DFT results

| compound | symmetry | case | method | result |
|---|---|---|---|---|
| O8 Si2 Sn1 Zr1 | I-4, tetragonal | +1.5% isotropic strain within the (001) plane | SevenNet-0 (machine-learned potential) | cell volume per atom 10.3 Å^3/atom |
| LiCd2AlS4 | I-42m | - | GGA-PBEsol | minimum optical phonon frequency ω_min at the Γ point (imaginary modes negative) 65.00 cm⁻¹; direction-averaged optical dielectric constant 5.226; n_avg (long-wavelength limit, mean over directions) 2.286; refractive index difference ne − no 0.017 |